First-principles data

cubic TiWRe$_2$ in Fm$\bar{3}$m
functional: r2SCAN
total magnetic moment: 0.00 μB per formula unit

triclinic Mg$_2$Zr$_7$O$_{16}$ in P$\bar{1}$
functional: r2SCAN
total magnetic moment: 0.00 μB/formula unit

triclinic AuSb$_{16}$F$_{47}$ in P1
functional: optB86b-vdW
total magnetic moment: 0.00 μB/formula unit

tetragonal Yb$_2$NiPdSb$_2$ in P$\bar{4}$m2
functional: PBEsol
remark: doubtful: the cells may be in different spin or electronic states, so their differences needn't come from the stated change; another spin order may be lower
total magnetic moment: 0.61 μB per formula unit

rhombohedral Hf$_3$C in R$\bar{3}$m
functional: r2SCAN
net magnetic moment: 0.00 μB/formula unit

rhombohedral Sr$_4$RuO$_6$ in R$\bar{3}$c
functional: r2SCAN
net moment: 0.00 μB/formula unit

CoRu7 in P-6m2
functional: r2SCAN
total spin moment: 0.00 μB/formula unit

cubic ScFe$_{22}$B$_6$ in Fm$\bar{3}$m
functional: r2SCAN
total spin moment: 53.43 μB per formula unit